According to r2SCAN, Ni12Pt2MoCr in Cmmm, No. 65 (remark: another spin order may be lower) has a total spin moment per formula unit of 9.15 μB.

At the r2SCAN+rVV10 level, RbNbO3 in P4/mbm shows a total spin moment per formula unit of 0.00 μB.

According to HSEsol, K2PbCl6 in Fm-3m has a total spin moment per formula unit of 0.00 μB.

At the r2SCAN level, Nb3Sb in Pm-3n shows a total spin moment per formula unit of 0.00 μB.

According to r2SCAN+rVV10, TlSc3S5 in P21/m has a total spin moment per formula unit of 0.00 μB.

According to r2SCAN, Ba3RhAs3 in Cmce has a total spin moment per formula unit of 0.00 μB.

According to r2SCAN, W8Os2C9 in R-3m has a total spin moment per formula unit of 0.00 μB.

At the PBEsol level, V3PN in Cmcm shows a total spin moment per formula unit of 0.00 μB.

At the PBEsol+SOC level, Mn2NiZn3 in P4/mmm (remark: another spin order may be lower) shows a total spin moment per formula unit of 5.65 μB.

According to r2SCAN, anti-CdI2-type W2C has a total spin moment per formula unit of 0.00 μB.

According to HSE06, Nb2Ti2LaLi3O12 in R3, No. 146 has a total spin moment per formula unit of 0.00 μB.

At the PBE level, InAu5K3 in Imma, No. 74 shows a total spin moment per formula unit of 0.00 μB.

At the r2SCAN level, VCuSrSe3 in P2_1/m, No. 11 shows a total spin moment per formula unit of 2.00 μB.

According to r2SCAN+rVV10, BaLaSbS2 in P4/nmm has a total spin moment per formula unit of 0.00 μB.

At the AM05 level, HfTi2VN4 in P2/m shows a total spin moment per formula unit of 0.13 μB.

According to r2SCAN, Sn5GaSr in Cmc2_1, No. 36 has a total spin moment per formula unit of 0.00 μB.

According to HSE06, H4MnO2Br2 in C2/m, No. 12 (remark: not the ground state) has a total spin moment per formula unit of 5.00 μB.

According to PBE, ScZrMn12P7 in Pm (remark: another spin order may be lower) has a total spin moment per formula unit of 4.6 μB.

At the r2SCAN level, Pd2Ca5 in C2/c, No. 15 shows a total spin moment per formula unit of 0.00 μB.

At the r2SCAN level, Pt2MnB in R3m, No. 160 shows a total spin moment per formula unit of 0.00 μB.

According to r2SCAN, SnGe2O6 in P-31m, No. 162 has a total spin moment per formula unit of 0.00 μB.

According to PBEsol, Al3Mn in P4_2/mnm, No. 136 (remark: other calculations of this phase find no net moment) has a total spin moment per formula unit of 0.99 μB.

At the TPSS level, PdMn in P-6m2, No. 187 (remark: not the ground state) shows a total spin moment per formula unit of 4.37 μB.

At the r2SCAN level, TaCuSe2 in P6_3mc, No. 186 shows a total spin moment per formula unit of 0.00 μB.

At the HSEsol level, Y2BaTe4 in Pnma, No. 62 shows a total spin moment per formula unit of 0.00 μB.

According to r2SCAN, AlRh2Ca2 in C2/c, No. 15 has a total spin moment per formula unit of 0.00 μB.

According to r2SCAN, Pt2Ni3La in Cmmm, No. 65 has a total spin moment per formula unit of 1.66 μB.

At the PBEsol level, Cr7LaO12 in Im-3, No. 204 shows a total spin moment per formula unit of 21.00 μB.

At the r2SCAN level, WTaZnO6 in Cmmm, No. 65 shows a total spin moment per formula unit of 0.00 μB.

According to r2SCAN+rVV10, AlGaZnS4 in I-4, No. 82 has a total spin moment per formula unit of 0.00 μB.

According to r2SCAN, Ta2AgNaO6 in R-3, No. 148 has a total spin moment per formula unit of 0.00 μB.

According to HSE06, LuTlRb2F6 in P1, No. 1 has a total spin moment per formula unit of 0.00 μB.